First-principles data

La₂Mn₂O₃Se₂ (I4/mmm) by r2SCAN meta-GGA -> isochoric molar heat capacity at 50 K 63.0 J/(mol K), isochoric molar heat capacity at 100 K 126.0 J/(mol K), isochoric molar heat capacity at 200 K 180.9 J/(mol K), isochoric molar heat capacity at 298 K 201.6 J/(mol K), isochoric molar heat capacity at 600 K 217.8 J/(mol K), isochoric molar heat capacity at 1000 K 222.3 J/(mol K)
NdZnAsO (P4/nmm) by r2SCAN meta-GGA -> isochoric molar heat capacity at 50 K 28.4 J/(mol K), isochoric molar heat capacity at 100 K 57.2 J/(mol K), isochoric molar heat capacity at 200 K 81.2 J/(mol K), isochoric molar heat capacity at 298 K 90.0 J/(mol K), isochoric molar heat capacity at 600 K 97.2 J/(mol K), isochoric molar heat capacity at 1000 K 98.8 J/(mol K)
CoAsO₄ (I4₁md) by r²SCAN+U -> isochoric molar heat capacity at 50 K 4.2 J/(mol K), isochoric molar heat capacity at 100 K 25.8 J/(mol K), isochoric molar heat capacity at 200 K 69.0 J/(mol K), isochoric molar heat capacity at 298 K 97.8 J/(mol K), isochoric molar heat capacity at 600 K 132.6 J/(mol K), isochoric molar heat capacity at 1000 K 142.8 J/(mol K)
Cu6ZrWS8 (F-43m) by r2SCAN meta-GGA -> isochoric molar heat capacity at 50 K 104 J/(mol K), isochoric molar heat capacity at 100 K 219 J/(mol K), isochoric molar heat capacity at 200 K 325 J/(mol K), isochoric molar heat capacity at 298 K 362 J/(mol K), isochoric molar heat capacity at 600 K 389 J/(mol K), isochoric molar heat capacity at 1000 K 395 J/(mol K)
ordered Ga₀.₇₅Al₀.₂₅P (P4̄3m) by r2SCAN meta-GGA -> isochoric molar heat capacity at 50 K 8.0 J/(mol K), isochoric molar heat capacity at 100 K 20.2 J/(mol K), isochoric molar heat capacity at 200 K 36.2 J/(mol K), isochoric molar heat capacity at 298 K 42.8 J/(mol K), isochoric molar heat capacity at 600 K 48.0 J/(mol K), isochoric molar heat capacity at 1000 K 49.2 J/(mol K)
ordered In₀.₅Al₀.₅N (I4̄2d) by r2SCAN meta-GGA -> isochoric molar heat capacity at 50 K 4.6 J/(mol K), isochoric molar heat capacity at 100 K 12.0 J/(mol K), isochoric molar heat capacity at 200 K 25.2 J/(mol K), isochoric molar heat capacity at 298 K 34.4 J/(mol K), isochoric molar heat capacity at 600 K 44.8 J/(mol K), isochoric molar heat capacity at 1000 K 48.0 J/(mol K)
ordered Hg₀.₅Cd₀.₅Se (P3m1) by r²SCAN+rVV10 -> isochoric molar heat capacity at 50 K 24.6 J/(mol K), isochoric molar heat capacity at 100 K 38.8 J/(mol K), isochoric molar heat capacity at 200 K 46.6 J/(mol K), isochoric molar heat capacity at 298 K 48.4 J/(mol K), isochoric molar heat capacity at 600 K 49.4 J/(mol K), isochoric molar heat capacity at 1000 K 49.8 J/(mol K)
sulfohalite (Na₆(SO₄)₂ClF) by r2SCAN meta-GGA -> isochoric molar heat capacity at 50 K 72 J/(mol K), isochoric molar heat capacity at 100 K 184 J/(mol K), isochoric molar heat capacity at 200 K 286 J/(mol K), isochoric molar heat capacity at 298 K 337 J/(mol K), isochoric molar heat capacity at 600 K 405 J/(mol K), isochoric molar heat capacity at 1000 K 430 J/(mol K)
Ba3ZnB5O10(PO4) (Pmn21) by r2SCAN meta-GGA -> isochoric molar heat capacity at 50 K 77 J/(mol K), isochoric molar heat capacity at 100 K 168 J/(mol K), isochoric molar heat capacity at 200 K 286 J/(mol K), isochoric molar heat capacity at 298 K 367 J/(mol K), isochoric molar heat capacity at 600 K 502 J/(mol K), isochoric molar heat capacity at 1000 K 557 J/(mol K)
ThAg₂P₂ (P3̄m1) by r2SCAN meta-GGA -> isochoric molar heat capacity at 50 K 49.5 J/(mol K), isochoric molar heat capacity at 100 K 83.5 J/(mol K), isochoric molar heat capacity at 200 K 110.0 J/(mol K), isochoric molar heat capacity at 298 K 117.5 J/(mol K), isochoric molar heat capacity at 600 K 123.0 J/(mol K), isochoric molar heat capacity at 1000 K 124.0 J/(mol K)
BaLa2Se4 (Pnma) by r²SCAN+rVV10 -> isochoric molar heat capacity at 50 K 81.2 J/(mol K), isochoric molar heat capacity at 100 K 138.6 J/(mol K), isochoric molar heat capacity at 200 K 163.8 J/(mol K), isochoric molar heat capacity at 298 K 170.1 J/(mol K), isochoric molar heat capacity at 600 K 173.6 J/(mol K), isochoric molar heat capacity at 1000 K 174.3 J/(mol K)
CaB₂C₆ (Fmm2) by r2SCAN meta-GGA -> isochoric molar heat capacity at 50 K 11.7 J/(mol K), isochoric molar heat capacity at 100 K 29.7 J/(mol K), isochoric molar heat capacity at 200 K 65.7 J/(mol K), isochoric molar heat capacity at 298 K 98.1 J/(mol K), isochoric molar heat capacity at 600 K 165.6 J/(mol K), isochoric molar heat capacity at 1000 K 198.9 J/(mol K)
Na₂PtTeO₆ (P3̄1c) by r2SCAN meta-GGA -> isochoric molar heat capacity at 50 K 25 J/(mol K), isochoric molar heat capacity at 100 K 75 J/(mol K), isochoric molar heat capacity at 200 K 147 J/(mol K), isochoric molar heat capacity at 298 K 188 J/(mol K), isochoric molar heat capacity at 600 K 230 J/(mol K), isochoric molar heat capacity at 1000 K 242 J/(mol K)
Cr3Pt (Pm-3n) by r2SCAN meta-GGA -> isochoric molar heat capacity at 50 K 20.4 J/(mol K), isochoric molar heat capacity at 100 K 56.8 J/(mol K), isochoric molar heat capacity at 200 K 85.2 J/(mol K), isochoric molar heat capacity at 298 K 92.8 J/(mol K), isochoric molar heat capacity at 600 K 98.0 J/(mol K), isochoric molar heat capacity at 1000 K 99.2 J/(mol K)
NiSeO₃·2H₂O (P2₁/c) by r²SCAN+U -> isochoric molar heat capacity at 50 K 23 J/(mol K), isochoric molar heat capacity at 100 K 66 J/(mol K), isochoric molar heat capacity at 200 K 123 J/(mol K), isochoric molar heat capacity at 298 K 157 J/(mol K), isochoric molar heat capacity at 600 K 207 J/(mol K), isochoric molar heat capacity at 1000 K 232 J/(mol K)
ZrNb(PO4)3 (R3c) by r2SCAN meta-GGA -> isochoric molar heat capacity at 50 K 44 J/(mol K), isochoric molar heat capacity at 100 K 112 J/(mol K), isochoric molar heat capacity at 200 K 211 J/(mol K), isochoric molar heat capacity at 298 K 274 J/(mol K), isochoric molar heat capacity at 600 K 364 J/(mol K), isochoric molar heat capacity at 1000 K 400 J/(mol K)
ZnAlON (Pca2₁) by r2SCAN meta-GGA -> isochoric molar heat capacity at 50 K 8.0 J/(mol K), isochoric molar heat capacity at 100 K 24.0 J/(mol K), isochoric molar heat capacity at 200 K 51.6 J/(mol K), isochoric molar heat capacity at 298 K 69.6 J/(mol K), isochoric molar heat capacity at 600 K 90.0 J/(mol K), isochoric molar heat capacity at 1000 K 96.0 J/(mol K)
ScNi₂Al (Fm3̄m) by r2SCAN meta-GGA -> isochoric molar heat capacity at 50 K 19.6 J/(mol K), isochoric molar heat capacity at 100 K 53.2 J/(mol K), isochoric molar heat capacity at 200 K 82.4 J/(mol K), isochoric molar heat capacity at 298 K 91.2 J/(mol K), isochoric molar heat capacity at 600 K 97.6 J/(mol K), isochoric molar heat capacity at 1000 K 98.8 J/(mol K)
SCOC (Sr2CuO2Cl2) (I4/mmm) by r2SCAN meta-GGA -> isochoric molar heat capacity at 50 K 37.1 J/(mol K), isochoric molar heat capacity at 100 K 93.8 J/(mol K), isochoric molar heat capacity at 200 K 140.7 J/(mol K), isochoric molar heat capacity at 298 K 156.8 J/(mol K), isochoric molar heat capacity at 600 K 170.1 J/(mol K), isochoric molar heat capacity at 1000 K 172.9 J/(mol K)
lanthanum pentaphosphide (LaP5) (P2₁/m) by r2SCAN meta-GGA -> isochoric molar heat capacity at 50 K 31.2 J/(mol K), isochoric molar heat capacity at 100 K 67.2 J/(mol K), isochoric molar heat capacity at 200 K 110.4 J/(mol K), isochoric molar heat capacity at 298 K 128.4 J/(mol K), isochoric molar heat capacity at 600 K 144.0 J/(mol K), isochoric molar heat capacity at 1000 K 147.6 J/(mol K)
Na₂GdCl₅ (Pnma) by r2SCAN meta-GGA -> isochoric molar heat capacity at 50 K 80.0 J/(mol K), isochoric molar heat capacity at 100 K 144.0 J/(mol K), isochoric molar heat capacity at 200 K 181.6 J/(mol K), isochoric molar heat capacity at 298 K 191.2 J/(mol K), isochoric molar heat capacity at 600 K 197.6 J/(mol K), isochoric molar heat capacity at 1000 K 198.4 J/(mol K)
Cu₄FeGe₂S₇ (C2) by r2SCAN meta-GGA -> isochoric molar heat capacity at 50 K 87 J/(mol K), isochoric molar heat capacity at 100 K 182 J/(mol K), isochoric molar heat capacity at 200 K 281 J/(mol K), isochoric molar heat capacity at 298 K 315 J/(mol K), isochoric molar heat capacity at 600 K 340 J/(mol K), isochoric molar heat capacity at 1000 K 346 J/(mol K)
potassium iron disulfide (KFeS2) (C2/c) by r2SCAN meta-GGA -> isochoric molar heat capacity at 50 K 32.8 J/(mol K), isochoric molar heat capacity at 100 K 59.2 J/(mol K), isochoric molar heat capacity at 200 K 83.2 J/(mol K), isochoric molar heat capacity at 298 K 91.2 J/(mol K), isochoric molar heat capacity at 600 K 97.6 J/(mol K), isochoric molar heat capacity at 1000 K 98.8 J/(mol K)
CuMgRhO₄ (Imma) by r2SCAN meta-GGA -> isochoric molar heat capacity at 50 K 10.5 J/(mol K), isochoric molar heat capacity at 100 K 41.3 J/(mol K), isochoric molar heat capacity at 200 K 99.4 J/(mol K), isochoric molar heat capacity at 298 K 131.6 J/(mol K), isochoric molar heat capacity at 600 K 161.7 J/(mol K), isochoric molar heat capacity at 1000 K 170.1 J/(mol K)